DFT results

With PBEsol, we obtain for strontium cadmium silicide (Sr2CdSi) (Amm2) a volume per atom of 30.7 A^3/atom.
Calculations on calcium oxide (CaO3) (Aea2) with r2SCAN yield a bulk modulus B of 81 GPa.
Calculations on cubic AlP(110) covered by tetragonal CuGaS2(110) with r2SCAN+rVV10 with HSE06 band edges yield a barrier height for holes going from CuGaS2 to AlP of 0.28 eV and a barrier height for electrons going from AlP to CuGaS2 of 0.20 eV.
Calculations on platinum nickel silicide (Pt5NiSi3) (Amm2) with PBEsol yield a resistivity ρ at 300 K of 27.0 μΩ·cm.
Calculations on calcium gadolinium lutetium oxide (CaGdLuO4) (Pnma) with r2SCAN+U ΔSCF, scaled to measurement yield an estimated lowest 4f→5d absorption energy of Ce³⁺ of 2.24 eV.
Calculations on NbW3S3Se5 (P3m1) with r2SCAN-L (remark: doubtful: it includes the strain energy of another functional's geometry) yield a formation energy per atom of -0.77 eV atom⁻¹.
Calculations on ordered Sr0.75Ca0.25O (Pm-3m) with r2SCAN yield a mean onsite force constant of the strontium atoms of 140 N/m, a mean onsite force constant of the calcium atoms of 91 N/m and a mean onsite force constant of the oxygen atoms of 95 N/m.
With r2SCAN, we obtain for sodium samarium sulfide (NaSmS2) (R-3m) an effective mass of conduction electrons within the a–b plane of 0.49 mₑ and a m_e*[001] of 0.69 mₑ.
With r2SCAN, we obtain for niobium molybdenum carbide (Nb2Mo2C3) (R3m) (4:4 superlattice) a formation energy per atom of -0.36 eV atom⁻¹.
With PET-OMAD-S (machine-learned potential), we obtain for SnSi4C5 (Imm2) a VRH shear modulus G of 142.6 GPa, a polycrystalline Young's modulus (Hill) of 343.2 GPa, a Poisson's ratio from the Hill-averaged bulk and shear moduli of 0.204, a hardness (Vickers, empirical estimate) of 21.53 GPa, a longitudinal sound speed in the polycrystalline material of 9.464 km s⁻¹ and a transverse elastic wave velocity in the polycrystal of 5.773 km s⁻¹.
Calculations on silver zinc bromide (AgZnBr3) (C2/m) with r2SCAN+rVV10 yield an energy above the hull (EAH) of 29 meV/atom, an atomization energy per atom of 2.61 eV atom⁻¹ and a D_calc of 4.98 g cm⁻³.
Calculations on amorphous 67HfO2-11.7Al2O3-12.3ZrO2-8.9SiO2 (mol%) with r2SCAN+rVV10 (remark: a learned potential made the glass) yield a material density of 7.382 g cm⁻³, a Young's modulus of 143.179 GPa, a mean coordination of the cations of 5.832, a mean nearest-neighbour bond distance of 2.033 Å and a formation energy per atom (E_form) of -3.551 eV atom⁻¹.
With r2SCAN, we obtain for the (0001) surface of Li5Ag4GeSb2 (P3m1) a surface formation energy of 0.49 J/m2.
Calculations on the Sc-Zr-Ru-Rh compound ScZrRuRh (F-43m) with r2SCAN yield a formation energy per atom of -0.86 eV atom⁻¹.
With r2SCAN+rVV10, we obtain for rhombohedral B6P(10-11) with an anti-bixbyite Mg3P2(110) overlayer a work of interfacial separation of 1.80 J/m2, a shortest interfacial contact distance of 2.01 Å and an interface dipole Δ of -2.24 eV.
Calculations on TiWSn2 (P3m1) with r2SCAN yield a formation energy per atom of -0.07 eV atom⁻¹.
With r2SCAN, we obtain for lithium barium ytterbium arsenide (Li4BaYb2As4) (Immm) a shortest As–As distance of 2.63 Å, a minimum Li–As interatomic distance of 2.65 Å, a minimum Yb–As interatomic distance of 3.04 Å and a minimum Ba–As interatomic distance of 3.24 Å.
Calculations on hexagonal Cs2NaFeF6 with r2SCAN+U yield an average Bader charge of Cs of 0.92 e, an average Bader charge of Na of 0.90 e, an average Bader charge of Fe of 2.12 e and an average Bader charge of F of -0.81 e.
Calculations on Zn4O(AsO4)2 (P2_1/c) with r2SCAN yield a number of 2p electrons per oxygen atom in filled states of 5.1 and an oxygen 2p band centre (filled states only, valence band top at zero) of -3.04 eV.
With r2SCAN, we obtain for the Mg-Rh-Ga compound Mg2Rh2Ga (P4/mbm) (remark: metallic, and in good metals electrons carry most of the heat) a Pugh's ductility index (B/G) of 2.26, a longitudinal sound velocity of 5.32 km s⁻¹, a transverse speed of sound of 2.81 km s⁻¹, a Debye-averaged speed of sound of 3.14 km s⁻¹, a Debye temperature θ_D of 368 K and a lower limit of lattice thermal conductivity of 0.94 W/(m·K).
Calculations on Nd2Zn5Sn (Cmcm) with r2SCAN yield an elastic tensor component C44 of 35.7 GPa, an elastic tensor component C55 of 60.7 GPa and an elastic tensor component C66 of 46.2 GPa.
Calculations on the Ba-Rh-Cu-Zn compound Ba4RhCu2Zn (P-6m2) with r2SCAN+rVV10 yield a hyperbolic bandwidth of 0.00 eV and a mean ε2 over 800–2500 nm (interband only, no Drude term) of 29.
Calculations on a Zr3Sr electrode on amorphous SiO2 with r2SCAN (remark: a learned potential made the glass) yield a WF_eff of 2.92 eV, a vacuum work function of the separated metal slab of 2.42 eV and a W_sep (unrelaxed) of 2.70 J/m2.
Calculations on indium vanadium oxide (InV3O9) (C2/c) with r2SCAN yield an elastic tensor component C11 of 51.8 GPa, an elastic tensor component C12 of 23.4 GPa, an elastic tensor component C13 of 11.9 GPa, an elastic tensor component C22 of 76.8 GPa, an elastic tensor component C23 of 27.8 GPa and an elastic tensor component C33 of 53.5 GPa.
With r2SCAN, we obtain for the Mg-Rh-Ga compound Mg3Rh4Ga (R-3m) an ω_p of 6.08 eV, a r.m.s. Fermi speed of 7.24 ×10⁵ m/s, a figure of merit ρ_0λ of 9.88 ×10⁻¹⁶ Ω m², an ω_p,min of 6.07 eV, a maximum plasma energy ħω_p of 6.11 eV and a ρ_0λ along the best axis of 9.68 ×10⁻¹⁶ Ω m².
With r2SCAN + SOC, we obtain for Ba2S3 (I41md) a S_undoped(900 K) with DOS scattering of -512 μV K⁻¹.
With r2SCAN+U, we obtain for rhodium vanadate (Cmcm) a bulk modulus B of 107 GPa.
Calculations on rhodium tin bismuth telluride (Rh7SnBi2Te2) (C2/m) with r2SCAN yield a principal EFG component V_zz at the Sn site of -3.35 ×10²¹ V/m², an EFG asymmetry (Sn) of 0.22, a principal EFG component V_zz at the Bi site of -33.6 ×10²¹ V/m², an EFG asymmetry (Bi) of 0.30, an absolute value of eQV_zz/h at the bismuth nucleus of 343 MHz and a highest nuclear quadrupole resonance frequency of bismuth of 56.8 MHz.
Calculations on W substituting for Nb in MgNb2Ir2 (P4/mbm) (1 in 12) with r2SCAN yield a N(E) within ~0.4 eV of E_F of 0.585 states/eV per atom.
Calculations on Na4Al3Ta(PO4)6 (P1) with r2SCAN yield an energy above the hull (EAH) of 2 meV/atom, an atomization energy per atom of 5.65 eV atom⁻¹, a D_calc of 3.43 g cm⁻³ and a SOC-corrected formation energy of -2.717 eV atom⁻¹.
Calculations on zirconium platinum carbide (Zr3PtC) (Cmcm) with r2SCAN yield a minimum Zr–C interatomic distance of 2.32 Å and a minimum Zr–Pt interatomic distance of 2.78 Å.
With PBEsol, we obtain for Zn6TeSe5 (C2) a median of the energy distribution of optical transitions of 4.067 eV and an energy of mixing ΔE_mix (reference states: ZnTe and ZnSe, both in space group P6422) of 12.20 meV/atom.